{"compound": "Sc3Sn7", "space_group": "Cmmm", "method": "DFT-r2SCAN", "density [g/cm³]": 6.76, "energy above competing phases [meV/atom]": 44, "cohesive energy [eV/atom]": 3.87, "states at Fermi level [per eV per atom]": 0.36}
{"compound": "ZnRhF6", "space_group": "R-3, No. 148", "method": "DFT-r2SCAN", "remark": "without LO-TO splitting", "top optical phonon [cm-1]": 613}
{"compound": "GaVO2", "space_group": "R-3m", "system": "(0001) surface, ending in half a plane of Ga over O", "method": "DFT-r2SCAN", "outer atoms move out from slab middle (Ga) [Å]": -0.42}
{"compound": "Bi2FeTe5", "space_group": "C2/m", "method": "r2SCAN+rVV10", "computed least direct gap [eV]": 0.19}
{"compound": "CoNi3", "space_group": "I4/mmm, No. 139", "method": "PET-OMat-S (machine-learned potential)", "bulk modulus [GPa]": 192}
{"compound": "I-42d ZnSiAs2(110) on Pnma GdGaO3(001), fit 2", "method": "r2SCAN+rVV10 with HSE06 band edges", "remark": "4f levels left out", "valence offset (film less substrate) [eV]": 3.53, "conduction offset (film less substrate) [eV]": -0.596}
{"compound": "Ca2ZnAl", "space_group": "P4/mmm, No. 123", "method": "DFT-r2SCAN", "field gradient Vzz (Ca) [×10²¹ V/m²]": -0.22, "field gradient's asymmetry (Ca)": 0.00, "quadrupole coupling size (Ca) [MHz]": 0.221, "highest NQR line (Ca) [MHz]": 0.047, "field gradient Vzz (Zn) [×10²¹ V/m²]": 1.24, "field gradient's asymmetry (Zn)": 0.00}
{"compound": "K3Ag2PbCl9", "space_group": "P-3m1, No. 164", "method": "r2SCAN+rVV10", "interband ε2 (3 eV)": 0.51, "interband ε2 (5 eV)": 1.5}
{"compound": "LiHfPtGa", "space_group": "F-43m, No. 216", "system": "start: r²SCAN", "method": "GW (G0W0 from r2SCAN)", "computed band gap [eV]": 1.69}
{"compound": "TmCrO4", "space_group": "I4122, No. 98", "method": "r2SCAN+U", "vibrational free energy (50 K) [meV/atom]": 70, "vibrational free energy (100 K) [meV/atom]": 68, "vibrational free energy (200 K) [meV/atom]": 58, "vibrational free energy (298 K) [meV/atom]": 41, "vibrational free energy (600 K) [meV/atom]": -48, "vibrational free energy (1000 K) [meV/atom]": -221}
{"compound": "Pd5AgP", "space_group": "P4/mmm, No. 123", "method": "DFT-r2SCAN", "resistivity rise at 300 K [% per K]": 0.36, "resistivity at 77 K [μΩ cm]": 1.6, "resistivity of 8nm wire along best of three axes at 300 K [μΩ cm]": 24, "current weighted mean free path at 300 K [nm]": 15, "Drude lifetime at 300 K [fs]": 20, "electronic thermal conductivity by Wiedemann Franz at 300 K [W/(m K)]": 76}
{"compound": "Ti2IrGa", "space_group": "Cmmm, No. 65", "method": "DFT-r2SCAN", "log moment slope with log volume": 3.14, "hydrostatic bulk modulus [GPa]": 179}